1. Cd2SeS in P3m1, interstitial Se, in the growth that favours it most: r2SCAN+rVV10 with HSE06 band edges formation energy with Fermi level in mid gap 1.53 eV
2. InSbS in C2/m, N on S's site, in the growth that favours it most: r2SCAN+rVV10 with HSE06 band edges formation energy with Fermi level in mid gap 2.57 eV
3. CaTe2 in Pa-3, Br on Te's site, in the growth that favours it most: r2SCAN+rVV10 with HSE06 band edges formation energy with Fermi level in mid gap 0.74 eV
4. magnesium germanium nitride in I-42d, #122, Ge-on-Mg antisite, in equilibrium with the host's decomposition products: r2SCAN with HSE06 band edges formation energy with Fermi level in mid gap 1.62 eV
5. K3(SeO4)F in I4/mcm, Cl on O's site, in the growth that favours it most: r2SCAN with HSE06 band edges formation energy with Fermi level in mid gap 2.58 eV
6. α-Ga4GeO8, Ge self-interstitial, at the chemical potential limit most favorable to the defect: r2SCAN with HSE06 band edges (remark: further charges may be stable) formation energy with Fermi level in mid gap 0.07 eV
7. As4Si2Sr3 in C2/c, #15, substitutional Te impurity at the As site, Wyckoff site 8f, x = 0.24, y = 0.43, z = 0.25, optimal growth conditions for forming this defect: r2SCAN+rVV10 with HSE06 band edges formation energy with Fermi level in mid gap 0.80 eV
8. Cu2HgSSe3Si in Cm, #8, Cu monovacancy, at the chemical potential limit most favorable to the defect: r2SCAN with HSE06 band edges formation energy with Fermi level in mid gap 0.29 eV
9. orthorhombic Sb2Se3 in Pnma, Er on Sb's site, site 4c at 0.03 0.25 0.24, in the growth that favours it most: r2SCAN+rVV10 with HSE06 band edges (remark: The perfect crystal gains by a distortion that a defect or a carrier set off in another calculation, so it is probably unstable at 0 K, and these numbers are for the undistorted form) formation energy with Fermi level in mid gap 1.06 eV
10. chalcopyrite zinc germanium diphosphide in I-42d, #122, substitutional C impurity at the P site, at the chemical potential limit most favorable to the defect: r2SCAN with HSE06 band edges formation energy with Fermi level in mid gap 1.78 eV
11. copper zinc tin selenide in I-42m, #121, substitutional vanadium impurity at the Sn site, at the chemical potential limit most favorable to the defect: r2SCAN with HSE06 band edges formation energy with Fermi level in mid gap 1.21 eV
12. ZnAlAsSe in R3m, Se on As's site, in the growth that favours it most: r2SCAN with HSE06 band edges formation energy with Fermi level in mid gap 0.20 eV
13. theta-aluminum(III) oxide, substitutional Ga impurity at the Al site, 4i site at (0.09, 0, 0.3), under the growth conditions most favorable for the defect: r2SCAN with HSE06 band edges formation energy with Fermi level in mid gap 0.11 eV
14. BaLa2O5Pt in P4/mbm, #127, Ba monovacancy, at the chemical potential limit most favorable to the defect: r2SCAN with HSE06 band edges (remark: further charges may be stable) formation energy with Fermi level in mid gap -0.34 eV
15. spinel MgS4Y2, S monovacancy, at the chemical potential limit most favorable to the defect: r2SCAN with HSE06 band edges (remark: further charges may be stable) formation energy with Fermi level in mid gap 0.15 eV
16. magnesium carbodiimide in P63/mmc, #194, substitutional Dy impurity at the Mg site, at the chemical potential limit most favorable to the defect: r2SCAN with HSE06 band edges (remark: further charges may be stable) formation energy with Fermi level in mid gap 1.29 eV